Computed values

DFT-LDA gives AsS [Fm-3m] a volume of the conventional unit cell (8 atoms) of 144.0 Å³.

GGA-PBEsol predicts that Ga5P2As3 [Imm2] has a volume of the unit cell (20 atoms) of 431.7 Å³.

GFN1-xTB (tight binding) predicts that the niobium tungsten sulfide NbW3S8 [Pmm2, orthorhombic] has a unit cell volume of 202.6 Å³ and a number of atoms in the cell of 12.

LAK predicts that wurtzite magnesium selenide has a unit cell volume of 106.2 Å³ and a number of formula units Z of 2.

r2SCAN+D3 predicts that Ag3F [P63/mcm] has a unit-cell volume of 123.3 Å³, a number of atoms in the cell of 8 and a volume per atom of 15.41 Å³.

r²SCAN predicts that the Pd-Mn-In compound Pd2MnIn [P4/mmm, tetragonal] has a unit cell volume of 65.12 Å³ and a number of formula units Z of 1.

r2SCAN+D3(BJ)-ATM predicts that AlIn3P3As [Amm2, orthorhombic] has a cell volume of 395.3 Å³ and a number of atoms in the cell of 16.

r²SCAN predicts that the Fe-Co-Ni compound Fe3CoNi3 [R3m, rhombohedral] has a cell volume (hexagonal axes) of 234.5 Å³ and a number of formula units Z of 3.

r²SCAN gives the actinium palladium germanide AcPd2Ge2 [I4/mmm, tetragonal] a volume of the conventional unit cell (10 atoms) of 205.2 Å³ and a volume per atom of 20.52 Å³.

r²SCAN predicts that the barium titanium niobium oxide Ba2TiNbO6 [P4/mmm, tetragonal] has a unit cell volume (10 atoms) of 133.1 Å³ and a volume per atom of 13.31 Å³.

r²SCAN gives the zirconium molybdenum phosphide ZrMoP [P-62m, hexagonal] a cell volume V of 143.6 Å³ and a number of atoms in the cell of 9.

r²SCAN predicts that the Ca-Ni-Pt compound Ca8Ni3Pt [Pm, monoclinic] has a volume of the conventional unit cell (12 atoms) of 351.7 Å³ and a volume per atom of 29.31 Å³.

r2SCAN-L predicts that the yttrium copper phosphide YCu3P2 [P-3m1, trigonal] has a unit-cell volume of 90.46 Å³ and a number of formula units Z of 1.

r²SCAN gives the Pt-Au-Sn compound PtAuSn2 [P-3m1, trigonal] a volume of the conventional unit cell (4 atoms) of 85.93 Å³.

PBE+D3(BJ) gives Zn3SSeTe [P3m1, trigonal] a cell volume V (6 atoms) of 139.5 Å³ and a volume per atom of 23.25 Å³.

r2SCAN0 gives calcium zirconium trioxide (CaZrO3) [R3c, rhombohedral] a unit cell volume (hexagonal axes, 30 atoms) of 392.1 Å³.

SevenNet-0 (machine-learned potential) gives the Sr-Pt-Sn compound SrPtSn3 [Fmm2, orthorhombic] a unit cell volume of 538.2 Å³ and a number of atoms in the cell of 20.

PET-MAD-S 1.6 (machine-learned potential) predicts that wolfram (W) [Fm-3m, cubic] has a cell volume V (4 atoms) of 64.60 Å³.

r²SCAN predicts that Mg2Hg3Se4Te [Imm2] has a cell volume of 590.2 Å³ and a number of atoms in the cell of 20.

r²SCAN gives Ba6Sr2MgCa3 [Imm2] a volume of the conventional unit cell of 1264 Å³, a number of formula units Z of 2 and a volume per atom of 52.67 Å³.

r²SCAN gives the strontium zinc mercury oxide Sr2ZnHgO4 [P2/m, monoclinic] a volume of the conventional unit cell of 157.7 Å³ and a number of formula units Z of 1.

r2SCAN+rVV10 gives ThAsTe [P4/nmm, tetragonal] a unit cell volume (6 atoms) of 163.9 Å³.

PET-OMAD-S+D3(BJ) (machine-learned potential) gives BiSb3Te6 [Pm] a volume of the conventional unit cell of 300.9 Å³ and a number of formula units Z of 1.

r²SCAN predicts that lithium hypomanganate (Li3MnO4) [Pmn21, orthorhombic] has a cell volume of 165.0 Å³ and a number of formula units Z of 2.

GGA-PBEsol gives bismuth scandium oxide (BiScO3) [R3c, rhombohedral] a volume of the unit cell (hexagonal axes) of 405.4 Å³ and a number of atoms in the cell of 30.

HISS predicts that zircon-type lutetium vanadate [I41/amd, tetragonal] has a unit cell volume of 303.8 Å³ and a number of formula units Z of 4.

GGA-PBEsol predicts that Ru2Ir2CuAl3 [R-3m] has a volume of the unit cell (hexagonal axes, 24 atoms) of 313.9 Å³.

HISS gives trizinc divanadate (Zn3V2O8) [P-1, triclinic] a unit cell volume (Z = 1) of 160.7 Å³.

r²SCAN predicts that sodium cuprate(III) (NaCuO2) [C2/m, monoclinic] has a unit cell volume of 91.04 Å³, a number of formula units Z of 2 and a volume per atom of 11.38 Å³.

r²SCAN predicts that the hafnium zirconium titanium nitride Hf2ZrTiN4 [C2/m, monoclinic] has a unit cell volume of 179.8 Å³ and a number of atoms in the cell of 16.

MACE-MPA-0 (machine-learned potential) predicts that CaC2-type lutetium dicarbide [I4/mmm, tetragonal] has a cell volume V of 75.97 Å³, a number of atoms in the cell of 6 and a volume per atom of 12.66 Å³.

EAM (force field) predicts that the Co-Cu-Al compound CoCuAl [Imma, orthorhombic] has a unit cell volume (Z = 4) of 164.9 Å³.